Computed values

r²SCAN+U predicts that tetragonal CuOs₂O₆ in P4₂/mnm, No. 136 has a formation energy from the elements of -1.1 eV per atom.